DFT results

compound; symmetry; functional; remark; magnetic moment per formula unit [μB]
CaNi5; P6/mmm; LAK; -; 2.67
MnFe6Ga; Fm-3m; r²SCAN; -; 10.17
BiGe2Te4; Cmcm; r2SCAN+rVV10; -; 0.00
Co3Ni; Pm-3m; rev-vdW-DF2; -; 5.50
Cs2InCrI5Cl; I4mm; HSE06; not the ground state; 3.0
cobalt aluminide; P213; r²SCAN; "doubtful; other calculations of this phase find no net moment"; 0.63
In2BiAs; I-42d; HSE06+D3; -; 0.00
CoIrGe; Pnma; r²SCAN; the magnetic order is undecided; 1.52
RbMnF4; I4/mcm; PBE; -; 0.00
chalcopyrite CuAlS2; I-42d; LDA; -; 0.00
Th3IrTe2; C2/m; r²SCAN; -; 0.00
CoPt; R3m; BEEF-vdW; another spin order may be lower; 2.06